Simulation summary

formula & symmetry & functional & result \\
\hline
SrBiO2I & Cmcm & r²SCAN+SOC & unit cell volume 466.7 Å³; number of formula units Z 4 \\
Sb2S3 & P21/m & HSE06+D3 & unit cell volume (10 atoms) 251.6 Å³; volume per atom 25.16 Å³ \\
SnZnNa2Se4 & I-42m, tetragonal & r²SCAN & unit cell volume (Z = 2) 388.6 Å³ \\
SnSi2Ge3N8 & Pm, monoclinic & PBEsol & unit cell volume (14 atoms) 173.1 Å³ \\
SrCs2F4 & Cmce, orthorhombic & r²SCAN+rVV10 & unit cell volume 654.9 Å³; number of formula units Z 4; volume per atom 23.39 Å³ \\
Zn3SnSe3Te & R3m, rhombohedral & PBEsol & unit cell volume (hexagonal axes, Z = 3) 641.4 Å³; volume per atom 26.73 Å³ \\
PdHf & Cmcm, orthorhombic & r²SCAN+rVV10 & unit cell volume 146.1 Å³; number of atoms in the cell 8 \\
Zn3V & Pm-3m, cubic & SevenNet-0 (machine-learned potential) & unit cell volume (4 atoms) 56.33 Å³ \\